Calculated properties

Mn5Co3 (Cmmm) was studied in r2SCAN+rVV10, where its volume of the conventional unit cell (Z = 2) equals 193.3 Å³.

Within PET-OMAD-S (machine-learned potential), TaVO₅ (I4mm) is found to have a volume of the conventional unit cell (14 atoms) of 237.3 Å³.

Rb3AuO (P63/mmc) was studied in DFT (r2SCAN), where its volume of the conventional unit cell equals 334.2 Å³ and its number of atoms in the cell equals 10.

Within DFT (r2SCAN), Rh2AlB2 (I4/mmm) is found to have a volume of the conventional unit cell (10 atoms) of 109.8 Å³.

Within optPBE-vdW, Ti6PtAl (Pm-3) is found to have a volume of the conventional unit cell (Z = 1) of 131.2 Å³.

Zr₅RuSb₃ (P6₃/mcm) was studied in DFT (r2SCAN), where its volume of the conventional unit cell equals 383.8 Å³ and its number of formula units Z equals 2.

Within DFT (PBEsol), TaNbP₂ (Imm2) is found to have a volume of the conventional unit cell (8 atoms) of 124.2 Å³.

Na₂YMnSe₄ (P2/m) was studied in DFT (r2SCAN), where its volume of the conventional unit cell equals 189.3 Å³ and its number of formula units Z equals 1.

Ta₂CoIr₅ (Amm2) was studied in DFT (r2SCAN), where its volume of the conventional unit cell (Z = 2) equals 231.7 Å³ and its volume per atom equals 14.48 Å³.

Within DFT (r2SCAN), TaFe₄Ir (F4̄3m) is found to have a volume of the conventional unit cell of 309.6 Å³ and a number of atoms in the cell of 24.

TaNb₅Ir₂ (I4/mmm) was studied in DFT-LDA, where its volume of the conventional unit cell equals 262.4 Å³ and its number of formula units Z equals 2.

ScNi₅ (P6/mmm) was studied in DFT (r2SCAN), where its volume of the conventional unit cell equals 74.82 Å³ and its number of atoms in the cell equals 6.

Within DFT (PBEsol), fluorite-type AuGa₂ is found to have a volume of the conventional unit cell of 227.0 Å³ and a number of atoms in the cell of 12.

Within PET-OMat-S (machine-learned potential), Mg₂BeHg₃Te₆ (P3m1) is found to have a volume of the conventional unit cell (12 atoms) of 405.6 Å³ and a volume per atom of 33.80 Å³.

CsSc₄SnO₂Te₂ (P4/mmm) was studied in DFT (r2SCAN), where its volume of the conventional unit cell (Z = 1) equals 244.1 Å³.

CaAuF₅ (P1̄) was studied in hybrid DFT (HSE06), where its volume of the conventional unit cell (7 atoms) equals 130.2 Å³.

MoO₃ (R3c) was studied in r2SCAN+U, where its volume of the conventional unit cell (hexagonal axes, Z = 6) equals 322.3 Å³.

Within DFT (r2SCAN), K₁₄TlY₁₀Sc₅S₃₀ (C2/m) is found to have a volume of the conventional unit cell of 2995 Å³, a number of atoms in the cell of 120 and a volume per atom of 24.96 Å³.

Within DFT (r2SCAN), Hf₂Ru₄SnGe (P4/mmm) is found to have a volume of the conventional unit cell (8 atoms) of 125.8 Å³.

Within DFT-LDA, Sc2InAlN4 (P4mm) is found to have a volume of the conventional unit cell of 85.68 Å³ and a number of atoms in the cell of 8.

Within PBE+U, K₂GdIn₇ (Cmcm) is found to have a volume of the conventional unit cell (Z = 4) of 1199 Å³.

Tl₂ZnI₄ (P2₁) was studied in DFT (r2SCAN), where its volume of the conventional unit cell (14 atoms) equals 573.4 Å³.

Sc2AlN3 (Immm) was studied in r2SCAN+D3(BJ), where its volume of the conventional unit cell equals 123.6 Å³ and its number of atoms in the cell equals 12.

HfW₂TiSi₄ (Pm) was studied in DFT (PBEsol), where its volume of the conventional unit cell equals 118.8 Å³, its number of formula units Z equals 1 and its volume per atom equals 14.85 Å³.

Ti2WMoC4 (C2/m) was studied in DFT (r2SCAN), where its volume of the conventional unit cell equals 163.5 Å³, its number of atoms in the cell equals 16 and its volume per atom equals 10.22 Å³.

monoclinic VBiO₄ (C2/c) was studied in SevenNet-l3i5 (machine-learned potential), where its volume of the conventional unit cell equals 315.7 Å³ and its number of atoms in the cell equals 24.

Within SevenNet-0 (machine-learned potential), Y₂InGaO₆ (P6̄m2) is found to have a volume of the conventional unit cell of 137.4 Å³ and a number of formula units Z of 1.

Within r2SCAN+U, SrMgCrF7 (P21/c) is found to have a volume of the conventional unit cell (40 atoms) of 484.4 Å³ and a volume per atom of 12.11 Å³.

Within SevenNet-l3i5 (machine-learned potential), LiMoN₂ (R3m) is found to have a volume of the conventional unit cell (hexagonal axes) of 118.4 Å³, a number of formula units Z of 3 and a volume per atom of 9.869 Å³.

Within DFT (PBE), TbPtGe (Imm2) is found to have a volume of the conventional unit cell (Z = 4) of 238.8 Å³ and a volume per atom of 19.90 Å³.

NbPt₃ (Pm3̄m) was studied in DFT (r2SCAN), where its volume of the conventional unit cell (Z = 1) equals 62.74 Å³.

Within DFT (r2SCAN), Sn₃BN₅ (P2₁/m) is found to have a volume of the conventional unit cell of 209.2 Å³ and a number of atoms in the cell of 18.